Calculated properties

Al3O3N in R-3m, no. 166, Al vacancy defect, on the 3a site, fractional coordinates 0, 0, 0
functional: HSE06
E(−2/−3) - E_VBM: 1.77 eV
E_CBM - E(−2/−3): 4.08 eV

Zn7Au2Pd2 in C2/m, no. 12
functional: r2SCAN
Drude plasma frequency: 6.24 eV
Fermi-surface rms average of v_F: 9.34 ×10⁵ m/s
product of resistivity and mean free path: 12.5 ×10⁻¹⁶ Ω m²
smallest principal plasma frequency: 5.29 eV
plasma frequency along the direction where it is highest: 7.31 eV
ρλ along the most favorable axis: 9.47 ×10⁻¹⁶ Ω m²

MnBaKBr5 in C2/c, no. 15
functional: r2SCAN+U+rVV10
magnetic moment: 0.62 μ_B/atom

powellite (MoCaO4)
functional: HSE06+BSE
ground-state direct-exciton binding energy: 1.368 eV
spectral position of the lowest-energy bright exciton: 3.847 eV
589 nm refractive index with excitonic contributions included: 2.106
expt.: refractive index = 2 (powellite)

La4Si2O7Se3 in I4_1/amd, no. 141, Al replacing Si, in the growth regime where the defect forms most readily
functional: r2SCAN with HSE06 band edges
remark: further charges may be stable
formation energy with the Fermi level at midgap: -0.18 eV

MnMgP2O7 in C2, no. 5
functional: r2SCAN+U
vibrational Helmholtz free energy at 50 K: 92 meV atom⁻¹
vibrational Helmholtz free energy at 100 K: 91 meV atom⁻¹
vibrational Helmholtz free energy at 200 K: 84 meV atom⁻¹
vibrational Helmholtz free energy at 298 K: 70 meV atom⁻¹
vibrational Helmholtz free energy at 1000 K: -149 meV atom⁻¹

SbCl3F2 in I-4, no. 82
functional: r2SCAN+rVV10
K_0: 11 GPa

Cd4BeTe5 in I-4, (210) surface, ending in Te over Cd4BeTe3
functional: r2SCAN+rVV10
tensile surface stress τ averaged over in-plane directions: 0.3 N/m